DFT results

Q: What does r²SCAN give for Ta<sub>4</sub>Cr<sub>3</sub>RuN<sub>4</sub> [I4mm, tetragonal]?
A: The unit cell volume is 269.8 Å³ and the number of formula units Z is 2.

Q: What does EAM (force field) give for FeCo<sub>2</sub>Ni [P4/mmm, tetragonal]?
A: The unit cell volume is 44.81 Å³ and the number of atoms in the cell is 4.

Q: What does r²SCAN give for Ni3RuGe2 [Pmc21]?
A: The unit cell volume is 147.4 Å³ and the number of formula units Z is 2.

Task: estimate the PBE result for SiGe<sub>5</sub>P<sub>8</sub> [Pm, monoclinic].
Answer: unit cell volume 325.8 Å³ and number of formula units Z 1

Q: What does SevenNet-l3i5 (machine-learned potential) give for PdPt7Sn [Imm2]?
A: The unit cell volume is 291.5 Å³, the number of formula units Z is 2 and the volume per atom is 16.19 Å³.

Task: estimate the MACE-MPA-0 (machine-learned potential) result for HfTiS<sub>4</sub> [P-4m2, tetragonal].
Answer: unit cell volume (6 atoms) 115.2 Å³ and volume per atom 19.21 Å³

Task: estimate the PBE result for InGaPAs [P3m1].
Answer: unit cell volume 201.0 Å³ and number of formula units Z 2

Q: What does r2SCAN+rVV10 give for Rb4Th2(P2Se6)3 [P-1]?
A: The unit cell volume is 1726 Å³, the number of formula units Z is 2 and the volume per atom is 28.76 Å³.

Q: What does r²SCAN give for TiTaCN [R3m, rhombohedral]?
A: The unit cell volume (hexagonal axes, 12 atoms) is 124.8 Å³.

Q: What does LDA give for LaYAl<sub>2</sub>O<sub>6</sub> [R32, rhombohedral]?
A: The unit cell volume (hexagonal axes, 30 atoms) is 306.3 Å³.

Q: What does PBE give for Mn<sub>2</sub>SeTe [P-6m2, hexagonal]?
A: The unit cell volume is 85.12 Å³ and the number of formula units Z is 1.

Q: What does PBEsol give for ThOs<sub>2</sub> [Fd-3m, cubic]?
A: The unit cell volume is 445.5 Å³ and the number of atoms in the cell is 24.

Q: What does r²SCAN give for TaNb<sub>2</sub>N<sub>3</sub> [Immm, orthorhombic]?
A: The unit cell volume (12 atoms) is 129.1 Å³ and the volume per atom is 10.76 Å³.

Task: estimate the PBE result for K<sub>2</sub>As<sub>2</sub>SnS<sub>6</sub> [P-3, trigonal].
Answer: unit cell volume 295.2 Å³ and number of atoms in the cell 11

Q: What does PET-OMAD-S (machine-learned potential) give for CaMgSi [P4/nmm, tetragonal]?
A: The unit cell volume is 136.2 Å³, the number of atoms in the cell is 6 and the volume per atom is 22.71 Å³.

Q: What does r²SCAN give for SnO(SO<sub>4</sub>) [C2/c, monoclinic]?
A: The unit cell volume (Z = 4) is 369.0 Å³ and the volume per atom is 13.18 Å³.

Q: What does optPBE-vdW give for Al<sub>2</sub>IBr [C2/m, monoclinic]?
A: The unit cell volume (16 atoms) is 596.7 Å³.

Q: What does r²SCAN give for BaPt<sub>2</sub>Ga<sub>5</sub> [Immm, orthorhombic]?
A: The unit cell volume is 318.7 Å³ and the number of formula units Z is 2.

Task: estimate the PBEsol result for ZnCd<sub>3</sub>S<sub>4</sub> [P1, triclinic].
Answer: unit cell volume 186.6 Å³ and number of formula units Z 1

Q: What does revTPSS give for C [Fd-3m]?
A: The unit cell volume is 45.12 Å³ and the number of atoms in the cell is 8.

Task: estimate the LDA result for luzonite AlGa<sub>3</sub>As<sub>4</sub> [P-43m, cubic].
Answer: unit cell volume 177.7 Å³, number of formula units Z 1 and volume per atom 22.21 Å³

Q: What does PBEsol give for TiFe<sub>3</sub>Ga<sub>2</sub> [P4/mmm, tetragonal]?
A: The unit cell volume (6 atoms) is 72.49 Å³.

Task: estimate the PET-MAD-S 1.6 (machine-learned potential) result for ZrMo<sub>2</sub>C<sub>2</sub> [Immm, orthorhombic].
Answer: unit cell volume (Z = 2) 132.2 Å³ and volume per atom 13.22 Å³

Q: What does PBEsol give for orthorhombic RhGe?
A: The unit cell volume is 118.6 Å³ and the number of formula units Z is 4.

Q: What does PBEsol give for RuNiGe<sub>2</sub> [Pmc2<sub>1</sub>, orthorhombic]?
A: The unit cell volume (Z = 2) is 110.3 Å³.

Q: What does r2SCAN+rVV10 give for NaInBr<sub>2</sub> [Cmcm, orthorhombic]?
A: The unit cell volume (16 atoms) is 462.9 Å³ and the volume per atom is 28.93 Å³.

Task: estimate the PBEsol result for Ga<sub>3</sub>B<sub>2</sub>As<sub>5</sub> [Imm2, orthorhombic].
Answer: unit cell volume (Z = 2) 373.0 Å³

Task: estimate the MACE-MPA-0 (machine-learned potential) result for A-type Lu2O3 [P-3m1].
Answer: unit cell volume 63.48 Å³ and number of atoms in the cell 5

Task: estimate the r2SCAN+rVV10 result for BiVSiO<sub>6</sub> [P2<sub>1</sub>/c, monoclinic].
Answer: unit cell volume 945.4 Å³, number of atoms in the cell 72 and volume per atom 13.13 Å³

Q: What does MACE-MPA-0 (machine-learned potential) give for CsBa<sub>2</sub> [P6<sub>3</sub>/mmc, hexagonal]?
A: The unit cell volume is 958.4 Å³, the number of formula units Z is 4 and the volume per atom is 79.87 Å³.

Task: estimate the PET-MAD-S 1.6 (machine-learned potential) result for Cu<sub>3</sub>Ge [I4/mmm, tetragonal].
Answer: unit cell volume (Z = 2) 98.80 Å³

Task: estimate the r²SCAN result for Fe<sub>3</sub>Ir<sub>2</sub> [P4/m, tetragonal].
Answer: unit cell volume 132.5 Å³ and number of formula units Z 2